First-principles data

DFT-r2SCAN predicts that Zr2Mg3O7 (space group Cmcm, No. 63) has a magnetic moment of 0.00 μB per formula unit.
r2SCAN+U gives NbMn2O3F3 (space group P21, No. 4) a magnetic moment of 0.00 μB per formula unit.
DFT-r2SCAN gives HfTiN2 (space group P4/mmm) a magnetic moment of 0.00 μB per formula unit.
DFT-r2SCAN predicts that Rh5MnMg2B2 (space group P4/mbm, No. 127) has a magnetic moment of 0.00 μB per formula unit.
DFT-r2SCAN predicts that TiSi (space group P-6m2, No. 187) has a magnetic moment of 0.00 μB per formula unit.
DFT (LDA) predicts that CoSmSi (space group P4/nmm, No. 129) (remark: other calculations of this phase find no net moment) has a magnetic moment of 5.93 μB per formula unit.
DFT-PBEsol predicts that NiCrBi2O6 (space group P4mm, No. 99) (remark: another spin order may be lower) has a magnetic moment of 3.89 μB per formula unit.
r2SCAN+rVV10 gives LaKP2S6 (space group P21/c, No. 14) a magnetic moment of 0.00 μB per formula unit.
DFT (LDA) gives antiperovskite GaMn3C (remark: other calculations of this phase find no net moment) a magnetic moment of 4.15 μB per formula unit.
DFT-r2SCAN predicts that perovskite CrGdO3 (remark: the magnetic order is undecided) has a magnetic moment of 0.00 μB per formula unit.
DFT-r2SCAN predicts that Au2ZrHf (space group P4mm, No. 99) has a magnetic moment of 0.00 μB per formula unit.
DFT-r2SCAN predicts that Li3PS4 (space group I-42m, No. 121) has a magnetic moment of 0.00 μB per formula unit.
DFT (LDA) predicts that AgCuCo6 (space group Pmm2, No. 25) (remark: another spin order may be lower) has a magnetic moment of 9.74 μB per formula unit.
DFT-PBEsol gives FeNi (space group R-3m) a magnetic moment of 3.09 μB per formula unit.
DFT-PBE predicts that MnIr (space group P4/mmm, No. 123) (remark: other calculations of this phase find no net moment) has a magnetic moment of 1.05 μB per formula unit.
DFT (LDA) gives PbFe2La (space group P63/mmc, No. 194) (remark: another spin order may be lower) a magnetic moment of 3.09 μB per formula unit.